DFT results

| Compound | Space group | Method | Result |
|---|---|---|---|
| eta-Cu$_{2}$In | P6$_{3}$/mmc | r2SCAN+rVV10 | cell volume V 87.90 Å³; number of formula units Z 2 |
| Sr6CaZr(BO3)6 | R-3 | r2SCAN+rVV10 | cell volume V (hexagonal axes, Z = 3) 1203 Å³ |
| La$_{2}$RuAlO$_{6}$ | P4/mmm | PET-OMat-S (machine-learned potential) | cell volume V (Z = 1) 118.3 Å³ |
| ScZr5 | Cm | DFT-r2SCAN | cell volume V (Z = 2) 282.5 Å³; volume per atom 23.54 Å³ |
| ZrRe$_{2}$Pd$_{9}$ | P4/mmm | DFT-PBEsol | cell volume V 178.9 Å³; number of formula units Z 1; volume per atom 14.91 Å³ |
| LiPd$_{2}$ScTe$_{2}$ | R$\bar{3}$m | r2SCAN+rVV10 | cell volume V (hexagonal axes) 376.4 Å³; number of formula units Z 3 |
| ordered Mg$_{0.5}$Hg$_{0.5}$GeAs$_{2}$ | I$\bar{4}$ | PET-OMAD-S (machine-learned potential) | cell volume V 397.3 Å³; number of atoms in the cell 16 |
| Zn$_{3}$Sb$_{2}$P$_{4}$ | P2$_{1}$/c | r2SCAN+rVV10 | cell volume V (Z = 8) 1648 Å³ |
| h-BN | - | DFT (LDA) | cell volume V (4 atoms) 34.20 Å³ |
| MgZrTe$_{2}$ | P6$_{3}$/mmc | DFT-PBEsol | cell volume V 197.2 Å³; number of atoms in the cell 8; volume per atom 24.64 Å³ |
| SnSi$_{2}$C$_{3}$ | P3m1 | rev-vdW-DF2 | cell volume V 76.08 Å³; number of atoms in the cell 6 |
| Mg3Zn2S5 | Immm | DFT-PBE | cell volume V 352.1 Å³; number of formula units Z 2; volume per atom 17.61 Å³ |
| Mg$_{4}$Pd$_{3}$In | P4/mmm | DFT-r2SCAN | cell volume V (Z = 1) 136.8 Å³ |
| BaFeO$_{3}$ | C2/c | r2SCAN+U | cell volume V (Z = 4) 284.8 Å³ |
| InAlP$_{2}$ | I$\bar{4}$2d | DFT (LDA) | cell volume V 355.0 Å³; number of formula units Z 4 |
| WC-type ZrSe | P$\bar{6}$m2 | PET-OMat-S (machine-learned potential) | cell volume V 40.45 Å³; number of formula units Z 1 |